Simulation summary

Within r2SCAN+rVV10, Al2TeSe2 (I41md) (at a temperature of 600 K) is found to have a cubic forces at classical thermal displacements percent of harmonic of 25, a four phonon percent of heat carrying phonons scattering of 18 and a tunnelling percent of conductivity of 6.
Within r2SCAN, AuY3S6 (P-1) (at a temperature of 300 K) is found to have a cubic forces at classical thermal displacements percent of harmonic of 18, a four phonon percent of heat carrying phonons scattering of 6 and a tunnelling percent of conductivity of 4.